crystal & symmetry & method & result \\
\hline
TlSrFe2Br8 & P1, #1 & r2SCAN+U+rVV10 & unit cell volume (Z = 1) 403.0 Å³ \\
Ni5Si & Cmmm, #65 & LDA & unit cell volume 120.2 Å³; number of formula units Z 2; volume per atom 10.02 Å³ \\
CaNi4Ge6 & I-42m, #121 & r²SCAN & unit cell volume (Z = 2) 344.2 Å³ \\
AuNiAl4 & Cccm, #66 & PET-OMat-S (machine-learned potential) & unit cell volume (Z = 4) 379.1 Å³ \\
Fe2Sb & P4/nmm, #129 & r²SCAN & unit cell volume (6 atoms) 97.86 Å³ \\
MnFeB2 & Amm2 & AM05 & unit cell volume (8 atoms) 63.21 Å³ \\
VTaO5 & C2/c, #15 & HSE06 & unit cell volume (28 atoms) 413.4 Å³ \\
Rb3Co2Br8 & R-3m, #166 & r2SCAN+U+rVV10 & unit cell volume (hexagonal axes) 1306 Å³; number of atoms in the cell 39 \\
HgCrO4 & Cmcm & r2SCAN+U & unit cell volume 359.8 Å³; number of formula units Z 4; volume per atom 14.99 Å³ \\
AuSnSb & P3m1, #156 & r²SCAN & unit cell volume 74.69 Å³; number of formula units Z 1; volume per atom 24.90 Å³ \\
Cs3KTe2Cl8I4 & P-4m2 & r²SCAN & unit cell volume (18 atoms) 666.8 Å³; volume per atom 37.05 Å³ \\
Ga2AlPAs2 & P3m1, #156 & SevenNet-l3i5 (machine-learned potential) & unit cell volume (6 atoms) 135.5 Å³ \\
TlBiS2 & R-3m & GGA-PBEsol & unit cell volume (hexagonal axes, Z = 3) 313.6 Å³ \\
CaLaRuNi & Amm2 & GGA-PBEsol & unit cell volume (Z = 2) 178.4 Å³ \\
HfTiInN & P-3m1, #164 & HSE06 & unit cell volume 124.2 Å³; number of formula units Z 2 \\
SrMgIn8 & P4/m, #83 & r²SCAN & unit cell volume 266.3 Å³; number of formula units Z 1; volume per atom 26.63 Å³ \\
Na2CuVSe4 & C2, #5 & r2SCAN+rVV10 & unit cell volume (Z = 2) 387.7 Å³; volume per atom 24.23 Å³ \\
Sc2WRu5B2 & P4/mbm, #127 & r²SCAN & unit cell volume (20 atoms) 267.4 Å³; volume per atom 13.37 Å³ \\
anatase-type ZrO2 & I41/amd & PET-OMAD-S (machine-learned potential) & unit cell volume (Z = 4) 169.9 Å³; volume per atom 14.16 Å³ \\
MgCdSn2P4 & I-4 & PET-OMat-S+D3(BJ) (machine-learned potential) & unit cell volume 398.1 Å³; number of atoms in the cell 16; volume per atom 24.88 Å³ \\
ZrTaAlC & P-3m1, #164 & r²SCAN & unit cell volume 126.0 Å³; number of atoms in the cell 8 \\
LaGdCu4 & P6/mmm, #191 & r²SCAN & unit cell volume 117.2 Å³; number of formula units Z 1 \\
K5AuBi2 & R-3m, #166 & MACE-MPA-0 (machine-learned potential) & unit cell volume (hexagonal axes) 940.9 Å³; number of atoms in the cell 24 \\
Ca2Zr3O8 & C2/m & r²SCAN & unit cell volume (26 atoms) 372.1 Å³; volume per atom 14.31 Å³ \\
AsP & P-3m1 & rVV10 & unit cell volume 95.49 Å³; number of atoms in the cell 4; volume per atom 23.87 Å³ \\
rutile SnO2 & P42/mnm & GGA-PBEsol & unit cell volume 73.13 Å³; number of atoms in the cell 6 \\
Ag2CdSnSe2Te2 & Fmm2, #42 & r²SCAN & unit cell volume (32 atoms) 988.4 Å³; volume per atom 30.89 Å³ \\
GeSi2N4 & P2_1/m, #11 & PET-MAD-S 1.6 (machine-learned potential) & unit cell volume 153.9 Å³; number of formula units Z 2; volume per atom 10.99 Å³ \\
C11H8CdClN3S & P-1, #2 & r2SCAN+rVV10 & unit cell volume (50 atoms) 580.0 Å³ \\
Sn4S6TeSe & R3m, #160 & PBE+D3(BJ) & unit cell volume (hexagonal axes) 888.7 Å³; number of formula units Z 3 \\
KNbTeO6 & P4_1, #76 & r²SCAN & unit cell volume 546.5 Å³; number of formula units Z 4 \\
TaV3Si3Ge & Pm, #6 & vdW-DF-cx & unit cell volume (Z = 1) 113.0 Å³ \\